Crystal, Space group, Functional, Remark, Result
Y3AlSi5, I41md, PBEsol, -, unit cell volume (Z = 4) 687.2 Å³
Mg2HfRh3, P4/mmm, r2SCAN, -, unit cell volume 93.78 Å³; number of atoms in the cell 6
NaLiSe2, P3m1, PET-OMAD-S+D3(BJ) (machine-learned potential), -, unit cell volume 328.1 Å³; number of formula units Z 4
HfAlSe, P4/nmm, MACE-MPA-0 (machine-learned potential), -, unit cell volume (Z = 2) 116.6 Å³; volume per atom 19.44 Å³
Hf2Mo, Cmcm, r2SCAN, -, unit cell volume 236.2 Å³; number of atoms in the cell 12
Mn5S8, C2/m, r2SCAN, -, unit cell volume (26 atoms) 476.3 Å³; volume per atom 18.32 Å³
TiSnNbSe6, Cm, PBE+D3(BJ), -, unit cell volume (18 atoms) 404.8 Å³
Au2AsPSe8, C2, r2SCAN+D3(BJ), -, unit cell volume 630.9 Å³; number of atoms in the cell 24
Ag2ZnAlTe4, Ama2, PBEsol, -, unit cell volume 942.0 Å³; number of formula units Z 4; volume per atom 29.44 Å³
BaCu2O2, I41/amd, LDA, -, unit cell volume (Z = 4) 310.8 Å³
Hf4Mo, C2/m, MACE-MPA-0 (machine-learned potential), -, unit cell volume (Z = 2) 206.8 Å³; volume per atom 20.68 Å³
Ca2InBi5, Cmmm, r2SCAN+rVV10, -, unit cell volume 470.6 Å³; number of formula units Z 2
ZnLa2, Cmcm, PBEsol, -, unit cell volume (Z = 4) 340.0 Å³; volume per atom 28.33 Å³
Pb2ZnNiO6, R3, r2SCAN+U, -, unit cell volume (hexagonal axes) 361.2 Å³; number of atoms in the cell 30; volume per atom 12.04 Å³
Mg2CdZn3Te6, P3m1, PET-MAD-S 1.6 (machine-learned potential), -, unit cell volume 375.2 Å³; number of formula units Z 1; volume per atom 31.26 Å³
AlN, P-6m2, LDA, doubtful: it relaxed to a cell whose proportions differ from the given one's by over 8%, unit cell volume (Z = 2) 44.59 Å³; volume per atom 11.15 Å³
Ru5Ni, R32, PET-OMat-S (machine-learned potential), -, unit cell volume (hexagonal axes) 239.8 Å³; number of formula units Z 3
CaY2HfSe6, C2/c, r2SCAN, -, unit cell volume (Z = 4) 1144 Å³
BiRhTe, Pmn21, r2SCAN, -, unit cell volume (6 atoms) 147.0 Å³
Mg2Zr2S5, P-3m1, PBE, -, unit cell volume 183.4 Å³; number of formula units Z 1
CSn4, I41/amd, HSEsol, -, unit cell volume (20 atoms) 513.9 Å³; volume per atom 25.70 Å³
KLaSn2O6, I-42m, PBEsol, -, unit cell volume (20 atoms) 264.8 Å³
ZnSnTeO6, P321, r2SCAN, -, unit cell volume 311.9 Å³; number of atoms in the cell 27
Ti4AsN2S, P-6m2, BEEF-vdW, -, unit cell volume 101.2 Å³; number of atoms in the cell 8
Cs2Cu2Cl2IBr, Amm2, PET-MAD-S 1.6 (machine-learned potential), -, unit cell volume (16 atoms) 510.7 Å³
CuAgSe4O10, P-1, HSE06+D3(BJ), -, unit cell volume (Z = 1) 229.8 Å³
GaAl4Sb5, Imm2, r2SCAN, -, unit cell volume (20 atoms) 586.4 Å³; volume per atom 29.32 Å³
Zr5Al13Ge2, C2/m, r2SCAN, -, unit cell volume (Z = 2) 694.8 Å³; volume per atom 17.37 Å³
In5AlAs2P4, P1, r2SCAN, -, unit cell volume 307.4 Å³; number of atoms in the cell 12
Mn3Si, Fm-3m, PBEsol, doubtful, unit cell volume (16 atoms) 172.3 Å³
Mo2WPt6Cu3, Cmmm, HSE06, -, unit cell volume (24 atoms) 342.5 Å³
SrScCuSeTe2, Cmcm, r2SCAN, -, unit cell volume 624.0 Å³; number of formula units Z 4